| formula | symmetry | theory | remark | result |
|---|---|---|---|---|
| Heusler InPd2Y | - | r²SCAN | - | total magnetic moment per formula unit 0.00 μB |
| VSn3S7Se | P3m1 | DFT-LDA | another spin order may be lower | net moment 1.07 μB per formula unit |
| argutite (GeO2) | - | B3LYP | - | net moment 0.00 μB/formula unit |
| Zr2B2N | R-3m | GGA-PBEsol | - | net magnetic moment per formula unit 0.00 μB |
| RbUBr6 | R-3 | r2SCAN+rVV10 | - | net moment 0.00 μB/formula unit |
| triclinic C2MnN2S2 | #2 | rVV10+SOC | - | magnetic moment 0.00 μB per formula unit |
| monoclinic lanthanum scandium aluminum oxide La2ScAlO6 | #14 | HSE | - | total spin moment 0.00 μB per formula unit |
| tetragonal sodium lanthanum vanadium oxide NaLaVO4 | #129 | r2SCAN+rVV10 | - | net moment per formula unit 0.00 μB |
| tetragonal lanthanum iron silicide LaFe9Si4 | #140 | r²SCAN | - | total spin moment 21.69 μB per formula unit |
| trigonal indium tin oxide In2SnO2 | #156 | r2SCAN+rVV10 | - | total magnetic moment 0.00 μB per formula unit |
| orthorhombic thallium calcium oxide Tl2CaO4 | #63 | r²SCAN | - | net moment 0.00 μB per formula unit |
| ThMn2Fe2Si4 | P4mm | r²SCAN | - | net magnetic moment per formula unit 0.00 μB |
| rhombohedral B6CrO18Sr6Y | #148 | HSE | the magnetic order is undecided | magnetic moment 3.00 μB per formula unit |
| Tl4O(CO3) | Pc | r²SCAN | - | net moment 0.00 μB per formula unit |
| tetragonal cesium aluminum fluoride CsAlF4 | #88 | GGA-PBE | - | total spin moment 0.00 μB/formula unit |
| tetragonal MnNa2O8P2 | #100 | PBE+U | another spin order may be lower | total magnetic moment per formula unit 3.00 μB |